Computed values

## orthorhombic K2MgSe2 [Ibam, No. 72]
r2SCAN+rVV10 results
magnetic moment per formula unit: 0.00 μB

## tetragonal Fe2PtMnNi4 [P4/mmm, No. 123]
mBEEF results
remark: another spin order may be lower
net magnetic moment: 12.82 μB/formula unit

## tetragonal LiBaAlAs2 [I-4m2, No. 119]
DFT (r2SCAN) results
total magnetic moment per formula unit: 0.00 μ_B

## orthorhombic ZrTaN3 [C222_1, No. 20]
DFT (r2SCAN) results
total spin moment: 0.00 μB/formula unit